With r2SCAN, we obtain for K$_{3}$BaHf$_{2}$W$_{2}$O$_{12}$ (space group P$\bar{4}$m2, No. 115) a cell volume V (20 atoms) of 263.2 Å³ and a volume per atom of 13.16 Å³.
Calculations on Ta$_{3}$WSi$_{2}$ (space group C2, No. 5) with SevenNet-l3i5 (machine-learned potential) yield a unit-cell volume (Z = 4) of 379.8 Å³.
Calculations on Ba5Ti4Ge(BO3)10 (space group R-3) with r2SCAN+rVV10 yield a unit cell volume (hexagonal axes, 150 atoms) of 1770 Å³.
With SevenNet-0 (machine-learned potential), we obtain for PbGeSi2C2Sn2 (space group C2) a volume of the conventional unit cell of 318.0 Å³, a number of formula units Z of 2 and a volume per atom of 19.87 Å³.
Calculations on ScNbO$_{4}$ (space group P$\bar{4}$m2, No. 115) with SevenNet-0 (machine-learned potential) yield a unit cell volume of 64.43 Å³ and a number of formula units Z of 1.
With PBE, we obtain for Ti$_{2}$SiGe (space group Immm, No. 71) a cell volume V of 123.6 Å³, a number of atoms in the cell of 8 and a volume per atom of 15.45 Å³.
With PET-OMAD-S (machine-learned potential), we obtain for MgLa$_{2}$N$_{2}$ (space group I4/mmm, No. 139) a cell volume V of 193.3 Å³ and a number of formula units Z of 2.
With PBE+D3(BJ), we obtain for Sb$_{2}$SSeI$_{2}$ (space group P2$_{1}$/m, No. 11) a unit-cell volume (Z = 2) of 357.3 Å³ and a volume per atom of 29.77 Å³.
With PBE+U, we obtain for Ca$_{3}$FeTa$_{2}$O$_{9}$ (space group C2, No. 5) a volume of the conventional unit cell of 375.3 Å³ and a number of atoms in the cell of 30.
Calculations on RbCuS$_{4}$ (space group C2/c, No. 15) with r2SCAN yield a unit-cell volume (24 atoms) of 606.5 Å³.
Calculations on Pt3AuBi8 (space group R-3) with r2SCAN+rVV10 yield a unit cell volume (hexagonal axes, Z = 3) of 938.2 Å³.
With SevenNet-l3i5 (machine-learned potential), we obtain for wurtz-stannite Cu$_{2}$CdSiSe$_{4}$ a conventional cell volume of 370.1 Å³ and a number of formula units Z of 2.
With PBEsol+D3(BJ), we obtain for MgCdTe$_{2}$ (space group P$\bar{4}$m2, No. 115) a volume of the conventional unit cell of 132.6 Å³ and a number of formula units Z of 1.
With PBE, we obtain for Si$_{3}$C (space group Pmn2$_{1}$, No. 31) a unit cell volume of 119.2 Å³ and a number of formula units Z of 2.
With PBEsol, we obtain for FeCo$_{3}$Ni$_{3}$Ge (space group P4mm, No. 99) a cell volume (8 atoms) of 85.90 Å³.
With r2SCAN, we obtain for Sc$_{4}$Ti$_{2}$Sn$_{3}$C$_{3}$ (space group C2/c, No. 15) a unit cell volume of 813.6 Å³, a number of formula units Z of 4 and a volume per atom of 16.95 Å³.
Calculations on Nb$_{2}$CP (space group P6$_{3}$/mmc, No. 194) with r2SCAN yield a unit-cell volume (Z = 2) of 109.1 Å³.
Calculations on Au$_{5}$Ga$_{2}$Pb$_{2}$ (space group C2/m, No. 12) with PBEsol yield a unit-cell volume (18 atoms) of 373.3 Å³.
Calculations on In$_{3}$Al$_{2}$As$_{2}$Sb$_{3}$ (space group R3m, No. 160) with MACE-MPA-0 (machine-learned potential) yield a unit cell volume (hexagonal axes) of 927.8 Å³ and a number of formula units Z of 3.
With r2SCAN, we obtain for PdZrF$_{6}$ (space group R$\bar{3}$, No. 148) a unit cell volume (hexagonal axes, Z = 3) of 360.9 Å³.
Calculations on Pb$_{3}$HgS$_{3}$Se (space group R3m, No. 160) with PBEsol yield a unit cell volume (hexagonal axes, Z = 3) of 596.2 Å³.
With LDA, we obtain for RuCuAl$_{4}$ (space group R$\bar{3}$m, No. 166) a cell volume V (hexagonal axes, 18 atoms) of 285.3 Å³ and a volume per atom of 15.85 Å³.
With r2SCAN+rVV10, we obtain for Li$_{5}$I$_{4}$Br (space group P3m1, No. 156) a cell volume (20 atoms) of 610.8 Å³ and a volume per atom of 30.54 Å³.
With PET-OMat-S (machine-learned potential), we obtain for Hf$_{3}$FeCo$_{2}$ (space group P$\bar{3}$m1, No. 164) a volume of the unit cell (12 atoms) of 188.1 Å³.